Computed values

Compound, Space group, Method, Remark, Result
CoTi3Sn2(PO4)6, P1, r²SCAN+U, -, elastic constant (C44) 45.1 GPa; elastic constant (C55) 45.7 GPa; elastic constant (C66) 47.8 GPa; elastic constant (C14) 4.1 GPa; elastic constant (C15) 2.9 GPa; elastic constant (C16) 0.2 GPa
LiSn(NH2)3, P21/c, r²SCAN+rVV10, -, elastic constant (C11) 24.0 GPa; elastic constant (C12) 14.6 GPa; elastic constant (C13) 11.5 GPa; elastic constant (C22) 18.8 GPa; elastic constant (C23) 9.0 GPa; elastic constant (C33) 15.5 GPa
CuPdSb2, P-3m1, DFT-r2SCAN, -, elastic constant (C11) 132 GPa; elastic constant (C12) 91.2 GPa; elastic constant (C13) 68.9 GPa; elastic constant (C33) 166 GPa; elastic constant (C44) 31.8 GPa; elastic constant (C14) -0.1 GPa
high-temperature monoclinic BiO4P, -, DFT-r2SCAN, -, elastic constant (C44) 37.9 GPa; elastic constant (C55) 68.7 GPa; elastic constant (C66) 20.2 GPa; elastic constant (C15) 16.7 GPa; elastic constant (C25) 15.3 GPa; elastic constant (C35) 35.5 GPa
InSeTe2, P2_1/m, r²SCAN+rVV10, -, elastic constant (C11) 52.3 GPa; elastic constant (C12) 47.3 GPa; elastic constant (C13) 11.4 GPa; elastic constant (C22) 66.5 GPa; elastic constant (C23) 11.1 GPa; elastic constant (C33) 76.5 GPa
Cl5Cs2ORh, Cmcm, r²SCAN+rVV10, -, elastic constant (C11) 36.3 GPa; elastic constant (C12) 12.8 GPa; elastic constant (C13) 16.8 GPa; elastic constant (C22) 24.9 GPa; elastic constant (C23) 13.9 GPa; elastic constant (C33) 27.2 GPa
AuO2Rb5Te, P4/mmm, r²SCAN+rVV10, -, elastic constant (C11) 44.3 GPa; elastic constant (C12) 9.0 GPa; elastic constant (C13) 14.1 GPa; elastic constant (C33) 57.1 GPa; elastic constant (C44) 7.4 GPa; elastic constant (C66) 8.5 GPa
NbO4Sn, Cm, DFT-r2SCAN, -, elastic constant (C11) 245 GPa; elastic constant (C12) 146 GPa; elastic constant (C13) 81.8 GPa; elastic constant (C22) 278 GPa; elastic constant (C23) 82.9 GPa; elastic constant (C33) 284 GPa
Ca2Y2Zn3, R-3m, DFT-r2SCAN, -, elastic constant (C11) 74.3 GPa; elastic constant (C12) 33.8 GPa; elastic constant (C13) 18.7 GPa; elastic constant (C33) 56.6 GPa; elastic constant (C44) 26.6 GPa; elastic constant (C14) -1.1 GPa
La4PS2Sn, P2/m, r²SCAN+rVV10, -, elastic constant (C44) 56.3 GPa; elastic constant (C55) 55.2 GPa; elastic constant (C66) 43.0 GPa; elastic constant (C15) -22.3 GPa; elastic constant (C25) 18.6 GPa; elastic constant (C35) 1.5 GPa
ClZr, R-3m, r²SCAN+rVV10, -, elastic constant (C11) 105 GPa; elastic constant (C12) 59.5 GPa; elastic constant (C13) 14.7 GPa; elastic constant (C33) 51.1 GPa; elastic constant (C44) 12.2 GPa; elastic constant (C14) 6.2 GPa
As4Hf2Ni3PdTi, Pm, DFT-r2SCAN, -, elastic constant (C44) 78.1 GPa; elastic constant (C55) 68.0 GPa; elastic constant (C66) 75.3 GPa; elastic constant (C15) -3.5 GPa; elastic constant (C25) 0.8 GPa; elastic constant (C35) -13.0 GPa
AsSb2Se2, C2/m, r²SCAN+rVV10, -, elastic constant (C46) 2.2 GPa
Ag4F7In, P-1, DFT-r2SCAN, -, elastic constant (C45) -1.1 GPa; elastic constant (C46) -2.1 GPa; elastic constant (C56) 1.7 GPa
C6H2Cl3OTl, C2/c, r²SCAN+rVV10, -, elastic constant (C11) 32.1 GPa; elastic constant (C12) 9.1 GPa; elastic constant (C13) 11.5 GPa; elastic constant (C22) 20.4 GPa; elastic constant (C23) 8.4 GPa; elastic constant (C33) 26.3 GPa
CaFeV(P2O7)2, P1, r²SCAN+U, -, elastic constant (C44) 59.4 GPa; elastic constant (C55) 56.0 GPa; elastic constant (C66) 29.9 GPa; elastic constant (C14) -5.7 GPa; elastic constant (C15) -3.2 GPa; elastic constant (C16) 10.2 GPa
C8H14F2O5, P-1, r²SCAN+rVV10, -, elastic constant (C45) 1.7 GPa; elastic constant (C46) 2.3 GPa; elastic constant (C56) 1.7 GPa
Bi3Pd12Y, P4/mmm, DFT-r2SCAN, -, elastic constant (C11) 188 GPa; elastic constant (C12) 110 GPa; elastic constant (C13) 122 GPa; elastic constant (C33) 180 GPa; elastic constant (C44) 52.6 GPa; elastic constant (C66) 39.2 GPa
CuF5Zn, C2/c, DFT-r2SCAN, -, elastic constant (C11) 177 GPa; elastic constant (C12) 28.7 GPa; elastic constant (C13) 71.4 GPa; elastic constant (C22) 143 GPa; elastic constant (C23) 48.1 GPa; elastic constant (C33) 153 GPa
monoclinic CoLa2MnO6, -, r²SCAN+U, -, elastic constant (C44) 81.8 GPa; elastic constant (C55) 83.6 GPa; elastic constant (C66) 76.9 GPa; elastic constant (C15) 3.8 GPa; elastic constant (C25) -2.6 GPa; elastic constant (C35) 2.0 GPa
Ca3CrN4, Pmn2_1, DFT-r2SCAN, elastically unstable, elastic constant (C44) 54.2 GPa; elastic constant (C55) 56.5 GPa; elastic constant (C66) -8.9 GPa
PRu2, Pnma, DFT-r2SCAN, -, elastic constant (C44) 74.6 GPa; elastic constant (C55) 24.3 GPa; elastic constant (C66) 157 GPa
Zr2Pt2GaBi, I-42d, DFT-r2SCAN, -, elastic constant (C11) 202 GPa; elastic constant (C12) 105 GPa; elastic constant (C13) 103 GPa; elastic constant (C33) 201 GPa; elastic constant (C44) 66.7 GPa; elastic constant (C66) 66.7 GPa
O2SrZn, Pnma, DFT-r2SCAN, -, elastic constant (C44) 68.3 GPa; elastic constant (C55) 29.7 GPa; elastic constant (C66) 51.2 GPa
Ca3In2Zn2, Cmmm, DFT-r2SCAN, -, elastic constant (C44) 31.7 GPa; elastic constant (C55) 34.4 GPa; elastic constant (C66) 38.2 GPa
RbCr(C2O4)2·2H2O, C2/m, r²SCAN+U, -, elastic constant (C46) 2.9 GPa
Sc2GeSe4, Fd-3m, r²SCAN+rVV10, -, elastic constant (C11) 68.8 GPa; elastic constant (C12) 50.7 GPa; elastic constant (C44) 8.0 GPa
AlFeO8W2, P-1, r²SCAN+U, -, elastic constant (C11) 381 GPa; elastic constant (C12) 143 GPa; elastic constant (C13) 170 GPa; elastic constant (C22) 356 GPa; elastic constant (C23) 177 GPa; elastic constant (C33) 313 GPa
B2BaSe4, Cc, r²SCAN+rVV10, -, elastic constant (C46) -3.4 GPa
AuCoZr, Cmcm, DFT-r2SCAN, -, elastic constant (C11) 197 GPa; elastic constant (C12) 102 GPa; elastic constant (C13) 131 GPa; elastic constant (C22) 228 GPa; elastic constant (C23) 131 GPa; elastic constant (C33) 211 GPa
CoS4Zr2, Cm, DFT-r2SCAN, -, elastic constant (C11) 106 GPa; elastic constant (C12) 21.2 GPa; elastic constant (C13) 53.4 GPa; elastic constant (C22) 167 GPa; elastic constant (C23) 43.9 GPa; elastic constant (C33) 124 GPa
Yb, Im-3m, DFT-r2SCAN, -, elastic constant (C11) 32.1 GPa; elastic constant (C12) 16.6 GPa; elastic constant (C44) 27.5 GPa